Calculated properties

| crystal | space group | case | functional | remark | result | experiment |
|---|---|---|---|---|---|---|
| BaCa2F6 | C2/m | - | DFT (r2SCAN) | - | mean Bader charge (Ba) 1.74 e; mean Bader charge (Ca) 1.67 e; mean Bader charge (F) -0.85 e | - |
| Gd4Zr3O12 | P-1 | O 1s core level | hybrid DFT (HSE06) | - | binding energy from the valence band top 526.10 eV | - |
| TlGeF3 | P21/m | - | r²SCAN+rVV10 | - | electron mass within layers 0.86 m_e; electron density of states mass 1.3 m_e; effective density of conduction states at 300 K 3.8e+19 per cm³; distance to the next conduction band 0.46 eV; hole mass 1.3 m_e; hole mass within layers 1.0 m_e | - |
| A15 V3Pt | Pm-3n | - | DFT (r2SCAN) | - | interband ε2 (3 eV) 16; interband ε2 (5 eV) 8.8 | - |
| TiTaMnFe | P4mm | - | DFT (r2SCAN) | - | magnetic moment 0.0 μB per atom | - |
| MnPd6Au | P4/mmm | - | DFT (r2SCAN) | - | shear modulus 51.1 GPa; Young's modulus 139 GPa; Poisson ratio 0.36; density 12.1 g/cm³; hydrostatic bulk modulus 169 GPa; universal anisotropy index 1.1 | - |
| Sr2MgZn2 | Immm | - | DFT (r2SCAN) | - | states at the Fermi level per eV per atom of its element (Sr 4d) 0.65; states at the Fermi level per eV per atom of its element (Zn 3d) 0.004 | - |
| epsilon-Fe2N-type tungsten hemicarbide | - | at 300 K | DFT (r2SCAN) | metallic, and in good metals electrons carry most of the heat; the lattice part leaves out scattering by electrons, so may be too high | electronic thermal conductivity by Wiedemann Franz at 300 K 16 W/(m K); lattice thermal conductivity 13 W/(m K); isotopically pure lattice thermal conductivity 14 W/(m K); lattice thermal conductivity in 100 nm grains 8.4 W/(m K); lattice thermal diffusivity 5.0 mm²/s; isochoric heat capacity 2.63 MJ/(m³ K); heat capacity weighted anharmonic linewidth percent of frequency 0.30 | W2C (phase not stated): thermal conductivity 29 W/(m K) (298 K) |
| Ba6Ag5In | Immm | - | DFT (r2SCAN) | - | absorption of a small sphere in water (400 to 700 nm) 23 μm²/μm³; absorption of a small sphere in water (700 to 1350 nm) 14 μm²/μm³ | - |
| AcZn2AlSi | Imm2 | - | DFT (r2SCAN) | - | field gradient Vzz (Si) 0.66 ×10²¹ V/m²; field gradient's asymmetry (Si) 0.23 | - |
| TaTiCo3Cu | R3m | +2.4% uniaxial strain along [0001] | hybrid DFT (HSE06) | - | calculated band gap 0.0 eV | - |
| FeAuBr4 | P-42c | - | r²SCAN+U+rVV10 | - | distance to the next valence band of its spin 0.02 eV | - |
| Cu3VTe3Se | R3m | - | DFT (r2SCAN) | - | largest longitudinal e 0.21 C/m²; largest longitudinal d 4.6 pC/N; largest shear d 7.0 pC/N; size of hydrostatic d 1.4 pC/N; largest longitudinal g 52.0 mV m/N; largest thickness coupling k2 0.8 % | - |
| Rh2O2F3 | C2/c | - | DFT (r2SCAN) | metallic, and in good metals electrons carry most of the heat | bulk over shear modulus 2.23; longitudinal sound speed 5.88 km/s; transverse sound speed 3.11 km/s; mean sound speed 3.48 km/s; Debye temperature 466 K; minimum lattice thermal conductivity 1.4 W/(m K) | - |
| Cs2AuF4 | P4/mmm | - | DFT (r2SCAN) | - | Neel temperature 3.8 K; mean field temperature 5.3 K; Curie Weiss temperature -5.7 K; magnon bandwidth 2.7 meV; fastest magnon speed 1.6 km/s; slowest magnon speed 0.93 km/s | - |
| barium samarium niobate(100) surface | Fm-3m | outermost layer SmNbO4, subsurface O, from the bulk band edges | hybrid DFT (HSE06) | 4f levels left out | surface electron affinity 1.4 eV | - |
| K2ThF6 | Immm | - | DFT (r2SCAN) | - | electrons per atom (filled shells, F 2p) 5.6; band centre from the valence band top (filled shells, F 2p) -0.97 eV | - |
| Ti3Fe2Al3 | P-62m | - | r²SCAN + SOC | - | spin magnetisation 0.17 T | - |
| AgBiSnS3 | P2_1/m | - | HSE06 + SOC | - | undoped conductivity over relaxation time (best conducting, 600 K) 9.4e-05 ×10¹⁸ per Ω m s; undoped conductivity over relaxation time (best conducting, 900 K) 0.0091 ×10¹⁸ per Ω m s; undoped conductivity over relaxation time (second, 600 K) 7.5e-05 ×10¹⁸ per Ω m s; undoped conductivity over relaxation time (second, 900 K) 0.0069 ×10¹⁸ per Ω m s; undoped conductivity over relaxation time (third, 600 K) 3e-05 ×10¹⁸ per Ω m s; undoped conductivity over relaxation time (third, 900 K) 0.0030 ×10¹⁸ per Ω m s | - |
| P21/c Ca3WO6(010) on Fddd BaAu2P4(001) | - | - | r²SCAN+rVV10 | - | shortest distance across 1.62 Å | - |
| P-3m1 Ca(OH)2(0001) on Fm-3m Pd(111) | - | - | r²SCAN+rVV10 | this method missed its lab check | static permittivity of the film's bulk crystal along the normal 4.34; electronic permittivity of the film's bulk crystal along the normal 2.49 | - |
| Bi2TeS5 | Cmcm | - | r²SCAN+rVV10 | - | field gradient Vzz (Bi) -24.1 ×10²¹ V/m²; field gradient's asymmetry (Bi) 0.12; quadrupole coupling size (Bi) 246 MHz; highest NQR line (Bi) 40.9 MHz; field gradient Vzz (Te) -23.0 ×10²¹ V/m²; field gradient's asymmetry (Te) 0.42 | - |
| scheelite-type scandium orthovanadate | I4_1/a | Fe substituting for Sc (Fe_Sc), in the growth that favours it most | r²SCAN with HSE06 band edges | further charges may be stable | formation energy with Fermi level in mid gap 0.98 eV | - |
| Cs4ZrO4 | P2_1/c | - | r²SCAN+rVV10 | - | mean Bader basin volume (Cs) 35.0 Å³; mean Bader basin volume (Zr) 13.3 Å³; mean Bader basin volume (O) 19.3 Å³ | - |
| SrRh2O4 | P2_1/m | - | hybrid DFT (HSE06) | - | calculated least direct gap 3.28 eV | - |
| HfPtCuZn | F-43m | - | DFT (r2SCAN) | metallic, and in good metals electrons carry most of the heat | bulk over shear modulus 6.72; longitudinal sound speed 3.87 km/s; transverse sound speed 1.36 km/s; mean sound speed 1.55 km/s; Debye temperature 185 K; minimum lattice thermal conductivity 0.59 W/(m K) | - |
| epsilon-zinc dihydroxide | - | - | DFT (r2SCAN) | - | nearest neighbours (O–H) 0.98 Å; nearest neighbours (Zn–O) 1.94 Å | - |
| Ge4Si3C | P3m1 | - | DFT (r2SCAN) | - | lowest optical phonon at the zone centre (negative if imaginary) 68.89 cm⁻¹ | - |
| rock-salt YN | Fm-3m | - | HISS | - | calculated band gap by HISS 1.63 eV; calculated excess of the least direct gap over the band gap by HISS 0.50 eV | band gap 1.5 eV |
| europium oxide hydroxide | P2_1/m | - | hybrid DFT (HSE06) | - | calculated least direct gap 3.11 eV | - |
| Ag3BiCl7 | Cm | - | r²SCAN+rVV10 shifted to the HSE06 gap | - | calculated onset above band gap 0.00 eV; onset of direct absorption at 10 per μm 1.04 eV; direct absorption at 589 nm 2.5 per μm; efficiency of an ideal solar cell 0.5 μm thick by direct absorption 28.5 % | - |
| BiIn2Se4 | I4/m | - | r²SCAN+rVV10 | - | bulk over shear modulus 1.51; longitudinal sound speed 2.64 km/s; transverse sound speed 1.57 km/s; mean sound speed 1.74 km/s; Debye temperature 167 K; minimum lattice thermal conductivity 0.34 W/(m K) | - |